| Formula | Space group | Functional | Result |
|---|---|---|---|
| cubic VCo2Ge | Fm-3m | r2SCAN | electronic density of states near the Fermi level (within about 0.2 eV) 0.689 states/eV per atom; average band velocity magnitude at EF 2.109 10⁵ m/s; spin polarization around the Fermi energy 99.98 %; modulus of rigidity (Hill average) 90.49 GPa; VRH-averaged elastic modulus E 238.8 GPa; elastic tensor component C11 284.6 GPa |
| Ca4Ga2Al | R-3m | r2SCAN | unscreened plasma frequency 3.11 eV; root-mean-square Fermi velocity 5.41 ×10⁵ m/s; bulk resistivity × electron mean free path 27.9 ×10⁻¹⁶ Ω m²; ħω_p,min 2.69 eV; largest principal plasma frequency 3.30 eV; figure of merit ρλ along the optimal transport axis 24.9 ×10⁻¹⁶ Ω m² |
| Mg2Rh3In | P4/mmm | r2SCAN | interband imaginary permittivity ε″ at 0.5 eV 32; interband imaginary permittivity ε″ at 0.75 eV 21; interband imaginary permittivity ε″ at 1 eV 17; interband imaginary permittivity ε″ at 1.25 eV 15; interband imaginary permittivity ε″ at 1.5 eV 15; interband imaginary permittivity ε″ at 2 eV 14 |
| monoclinic C6H5N2NaO6 | C2 | r²SCAN+rVV10 shifted to the HSE06 gap | long-wavelength index of refraction 1.93; high-frequency relative permittivity 3.73; 589 nm refractive index 2.12; zero-frequency electronic birefringence Δn(0) 0.703; birefringence at 589 nm 0.994; energy at which direct absorption first reaches 1 per micrometre 2.73 eV |
| LiBiF4 | I41/a | r2SCAN | 298 K rms displacement ⟨u_c²⟩^(1/2) of lithium atoms 0.142 Å; √⟨u_⊥c²⟩ of Li at 298 K 0.112 Å; 298 K rms displacement ⟨u_c²⟩^(1/2) of bismuth atoms 0.099 Å; √⟨u_⊥c²⟩ of Bi at 298 K 0.093 Å; 298 K rms displacement ⟨u_c²⟩^(1/2) of fluorine atoms 0.135 Å; √⟨u_⊥c²⟩ of F at 298 K 0.126 Å |
| tetragonal NbRhAu | I4mm | HSE06 | theoretical VBM–CBM gap 0.0 eV |
| Sr2GaGe | P21/m | r2SCAN | reflectivity for light of wavelength 450 nm 45 %; reflectivity for light of wavelength 550 nm 44 %; reflectivity for light of wavelength 633 nm 44 %; reflectivity for light of wavelength 650 nm 42 % |
| hexagonal LaPt4Zn | P-6m2 | r2SCAN | Bader volume averaged over La sites 20.7 Å^3; Bader volume averaged over Pt sites 19.5 Å^3; Bader volume averaged over Zn sites 12.0 Å^3 |